compound & functional & remark & result \\
\hline
amorphous SiO2-B2O3-Al2O3 (molar ratio 75:16.2:8.8) & r2SCAN+rVV10 & a learned potential made the glass; this method failed its lab check; its conductivities tend to be low & κAF at 100 K 0.397 W m⁻¹ K⁻¹; κAF at 150 K 0.549 W m⁻¹ K⁻¹; κAF at 200 K 0.658 W m⁻¹ K⁻¹; κAF at 250 K 0.737 W m⁻¹ K⁻¹; κAF at 400 K 0.882 W m⁻¹ K⁻¹; κAF at 500 K 0.936 W m⁻¹ K⁻¹ \\
amorphous ZrO2-HfO2-Al2O3 (molar ratio 64.9:27:8.1) & r2SCAN+rVV10 & a learned potential made the glass; this method failed its lab check; its conductivities tend to be low & κAF at 600 K 1.13 W m⁻¹ K⁻¹ \\
amorphous C26Si74 (mass density 2.414 g cm⁻³) & r2SCAN+rVV10 & a learned potential made the glass; this method failed its lab check; its conductivities tend to be low & κAF at 100 K 0.419 W m⁻¹ K⁻¹; κAF at 150 K 0.592 W m⁻¹ K⁻¹; κAF at 200 K 0.698 W m⁻¹ K⁻¹; κAF at 250 K 0.763 W m⁻¹ K⁻¹; κAF at 400 K 0.853 W m⁻¹ K⁻¹; κAF at 500 K 0.878 W m⁻¹ K⁻¹ \\
amorphous SiO2-Al2O3 (molar ratio 71:29) & r2SCAN+rVV10 & a learned potential made the glass; this method failed its lab check; its conductivities tend to be low & κAF at 100 K 0.452 W m⁻¹ K⁻¹; κAF at 150 K 0.660 W m⁻¹ K⁻¹; κAF at 200 K 0.811 W m⁻¹ K⁻¹; κAF at 250 K 0.922 W m⁻¹ K⁻¹; κAF at 400 K 1.12 W m⁻¹ K⁻¹; κAF at 500 K 1.18 W m⁻¹ K⁻¹ \\